According to r2SCAN+rVV10, AuAlTe2 in Ibam has a volume of the unit cell (Z = 4) of 468.2 Å³.
According to hybrid DFT (HSE06), ordered Ga0.25Al0.75P0.5As0.5 in C2 has a volume of the unit cell (32 atoms) of 691.6 Å³.
At the DFT (r2SCAN) level, TiGeO4 in I-4 shows a volume of the unit cell of 246.1 Å³, a number of atoms in the cell of 12 and a volume per atom of 20.50 Å³.
According to MACE-MPA-0 (machine-learned potential), Eu3CdO4 in Pm-3m has a volume of the unit cell of 126.3 Å³ and a number of formula units Z of 1.
According to GAM, ordered In0.25Al0.75P0.5As0.5 in Cm has a volume of the unit cell of 376.4 Å³ and a number of atoms in the cell of 16.
According to DFT (PBE), β-HGaO2 has a volume of the unit cell (8 atoms) of 65.92 Å³ and a volume per atom of 8.240 Å³.
At the DFT (PBE) level, Rb3Mn2As2F in I4/mmm shows a volume of the unit cell (Z = 2) of 430.1 Å³.
At the DFT-LDA level, Tl2O2ClI in Pmm2 shows a volume of the unit cell of 136.1 Å³, a number of formula units Z of 1 and a volume per atom of 22.68 Å³.